First-principles data

According to DFT-r2SCAN, CuSb2S4 [Fd-3m] has a formation energy relative to the convex hull of 78 meV atom⁻¹, a cohesive energy (E_coh) of 3.20 eV/atom, an electronic density of states at the Fermi level N(E_F) of 0.31 per eV per atom, a γ_bare of 5.11 mJ/(mol K²), a theoretical density of 4.64 g/cm³ and a SOC-corrected formation energy of -0.220 eV/atom.
At the DFT-r2SCAN level, InCuZr [No. 186] shows a formation energy relative to the convex hull of 21 meV atom⁻¹, a cohesive energy (E_coh) of 4.31 eV/atom, an electronic density of states at the Fermi level N(E_F) of 0.26 per eV per atom, a γ_bare of 1.83 mJ/(mol K²) and a theoretical density of 7.85 g/cm³.
At the DFT-r2SCAN level, FeZr₆S₂ [No. 58] shows a formation energy relative to the convex hull of 13 meV atom⁻¹, a cohesive energy (E_coh) of 5.82 eV/atom, an electronic density of states at the Fermi level N(E_F) of 0.71 per eV per atom, a γ_bare of 15.12 mJ/(mol K²) and a theoretical density of 6.43 g/cm³.
According to DFT-r2SCAN, La2Co3PdAs4 [P-4m2] has a formation energy relative to the convex hull of 40 meV atom⁻¹, a cohesive energy (E_coh) of 4.60 eV/atom, an electronic density of states at the Fermi level N(E_F) of 0.39 per eV per atom, a γ_bare of 9.3 mJ/(mol K²) and a theoretical density of 8.18 g/cm³.
According to DFT-r2SCAN, PdCuSe₂ [No. 2] has a formation energy relative to the convex hull of 114 meV atom⁻¹, a cohesive energy (E_coh) of 3.44 eV/atom, an electronic density of states at the Fermi level N(E_F) of 0.44 per eV per atom, a γ_bare of 4.16 mJ/(mol K²) and a theoretical density of 6.52 g/cm³.
According to DFT-r2SCAN, SnInIrCa [No. 36] has a formation energy relative to the convex hull of 0.0 meV atom⁻¹, a cohesive energy (E_coh) of 4.33 eV/atom, an electronic density of states at the Fermi level N(E_F) of 0.41 per eV per atom, a γ_bare of 3.84 mJ/(mol K²), a theoretical density of 8.67 g/cm³ and a SOC-corrected formation energy of -0.600 eV/atom.
At the DFT-r2SCAN level, PtNi₃Co₄ [No. 51] shows a formation energy relative to the convex hull of 27 meV atom⁻¹, a cohesive energy (E_coh) of 4.86 eV/atom, an electronic density of states at the Fermi level N(E_F) of 0.63 per eV per atom, a γ_bare of 11.76 mJ/(mol K²), a theoretical density of 11.08 g/cm³ and a SOC-corrected formation energy of -0.042 eV/atom.
According to DFT-r2SCAN, Zr₄N [No. 64] has a formation energy relative to the convex hull of 0.0 meV atom⁻¹, a cohesive energy (E_coh) of 6.34 eV/atom, an electronic density of states at the Fermi level N(E_F) of 0.55 per eV per atom, a γ_bare of 6.55 mJ/(mol K²) and a theoretical density of 6.44 g/cm³.
According to DFT-r2SCAN, Nb₅Te [No. 65] has a formation energy relative to the convex hull of 75 meV atom⁻¹, a cohesive energy (E_coh) of 5.84 eV/atom, an electronic density of states at the Fermi level N(E_F) of 0.62 per eV per atom, a γ_bare of 8.82 mJ/(mol K²), a theoretical density of 8.86 g/cm³ and a SOC-corrected formation energy of -0.095 eV/atom.
At the DFT-r2SCAN level, Zn₃Zr₂Y₃ [No. 71] shows a formation energy relative to the convex hull of 34 meV atom⁻¹, a cohesive energy (E_coh) of 3.77 eV/atom, an electronic density of states at the Fermi level N(E_F) of 0.71 per eV per atom, a γ_bare of 13.28 mJ/(mol K²) and a theoretical density of 5.89 g/cm³.
According to DFT-r2SCAN, InRuY₃ [No. 69] has a formation energy relative to the convex hull of 26 meV atom⁻¹, a cohesive energy (E_coh) of 4.66 eV/atom, an electronic density of states at the Fermi level N(E_F) of 0.49 per eV per atom, a γ_bare of 5.85 mJ/(mol K²) and a theoretical density of 6.27 g/cm³.
At the DFT-r2SCAN level, Zn₂PtLaGe [No. 44] shows a formation energy relative to the convex hull of 84 meV atom⁻¹, a cohesive energy (E_coh) of 4.00 eV/atom, an electronic density of states at the Fermi level N(E_F) of 0.46 per eV per atom, a γ_bare of 5.50 mJ/(mol K²), a theoretical density of 9.25 g/cm³ and a SOC-corrected formation energy of -0.702 eV/atom.
At the DFT-r2SCAN level, PbRhCeH₂ [No. 194] shows a formation energy relative to the convex hull of 0.0 meV atom⁻¹, a cohesive energy (E_coh) of 3.96 eV/atom, an electronic density of states at the Fermi level N(E_F) of 0.66 per eV per atom, a γ_bare of 7.70 mJ/(mol K²), a theoretical density of 9.54 g/cm³ and a SOC-corrected formation energy of -0.585 eV/atom.
At the DFT-r2SCAN level, GaIn₅Rh₆ [No. 65] shows a formation energy relative to the convex hull of 24 meV atom⁻¹, a cohesive energy (E_coh) of 4.48 eV/atom, an electronic density of states at the Fermi level N(E_F) of 0.56 per eV per atom, a γ_bare of 15.8 mJ/(mol K²) and a theoretical density of 10.92 g/cm³.
According to DFT-r2SCAN, Ca₃Ge₂Si₂ [No. 71] has a formation energy relative to the convex hull of 46 meV atom⁻¹, a cohesive energy (E_coh) of 3.91 eV/atom, an electronic density of states at the Fermi level N(E_F) of 0.47 per eV per atom, a γ_bare of 7.70 mJ/(mol K²) and a theoretical density of 3.34 g/cm³.
At the DFT-r2SCAN level, Ni6Ge2H [Fm-3m] shows a formation energy relative to the convex hull of 0.0 meV atom⁻¹, a cohesive energy (E_coh) of 4.45 eV/atom, an electronic density of states at the Fermi level N(E_F) of 0.36 per eV per atom, a γ_bare of 7.65 mJ/(mol K²) and a theoretical density of 9.16 g/cm³.